Computed values

| formula | space group | theory | remark | result |
|---|---|---|---|---|
| KTlSe3 | Cmc21 | r2SCAN+rVV10 | - | unit cell volume (20 atoms) 582.4 Å³; volume per atom 29.12 Å³ |
| SrAl2Te4 | I422, no. 97 | PET-OMAD-S (machine-learned potential) | - | unit cell volume 446.9 Å³; number of atoms in the cell 14 |
| Mn2Zn5 | C2/c, no. 15 | r²SCAN | not the ground state | unit cell volume 397.4 Å³; number of formula units Z 4 |
| ordered Sr0.8Ca0.2Te | R-3m, no. 166 | GGA-PBEsol | - | unit cell volume (hexagonal axes, 30 atoms) 1055 Å³ |
| Sc2Mn | I4/mmm, no. 139 | r²SCAN | - | unit cell volume 128.7 Å³; number of formula units Z 2 |
| Ge2BiSbS5 | R3m, no. 160 | rev-vdW-DF2 | - | unit cell volume (hexagonal axes, 27 atoms) 633.0 Å³; volume per atom 23.45 Å³ |
| Ca2Cd6SiGe | P4mm | MACE-MPA-0 (machine-learned potential) | - | unit cell volume (10 atoms) 245.9 Å³ |
| Y3Rh2Ga4 | C2/m, no. 12 | r²SCAN | - | unit cell volume 357.3 Å³; number of atoms in the cell 18 |
| GaSb-I | - | GGA-PBE | - | unit cell volume 243.6 Å³; number of atoms in the cell 8; volume per atom 30.45 Å³ |
| CaYbN | P3m1 | r2SCAN+rVV10 | - | unit cell volume 65.40 Å³; number of formula units Z 1 |
| GeSi2 | Imma, no. 74 | LDA | - | unit cell volume 246.3 Å³; number of atoms in the cell 12 |
| ordered Mn2HfSi1.5Ge0.5 | Pma2, no. 28 | GGA-PBE | - | unit cell volume 275.6 Å³; number of atoms in the cell 20 |
| pyrite-type NiS2 | Pa-3 | r²SCAN | - | unit cell volume (Z = 4) 175.1 Å³ |
| CsRb2Au3Br6 | C2/m, no. 12 | r2SCAN+SOC | - | unit cell volume (Z = 2) 1251 Å³; volume per atom 52.13 Å³ |
| TiSn4S8Se2 | P3m1, no. 156 | PBE+D3(BJ) | - | unit cell volume (Z = 1) 334.6 Å³ |
| Mg2NF | I41/amd | r2SCAN+rVV10 | - | unit cell volume (Z = 4) 173.6 Å³ |
| FrGdTe4 | P4/nbm | r2SCAN+rVV10 | - | unit cell volume 455.2 Å³; number of atoms in the cell 12 |
| cubic Laves phase HfW2 | - | GGA-PBE | - | unit cell volume 442.0 Å³; number of formula units Z 8 |
| BaSbSeS2 | P21/c, no. 14 | vdW-DF-cx | - | unit cell volume (20 atoms) 544.2 Å³ |
| WTaC2 | Imm2, no. 44 | SevenNet-0 (machine-learned potential) | - | unit cell volume (8 atoms) 88.76 Å³ |
| Ag2MnO3 | R-3m, no. 166 | r2SCAN+U | - | unit cell volume (hexagonal axes) 1494 Å³; number of formula units Z 18; volume per atom 13.83 Å³ |
| In3Ga2P5 | R3m | GGA-PBEsol | - | unit cell volume (hexagonal axes) 697.7 Å³; number of formula units Z 3 |
| Cu13Si2 | P-1 | r²SCAN | - | unit cell volume 173.2 Å³; number of formula units Z 1; volume per atom 11.55 Å³ |
| Au2O3 | Fdd2, no. 43 | PET-OMat-S (machine-learned potential) | - | unit cell volume (Z = 8) 553.7 Å³ |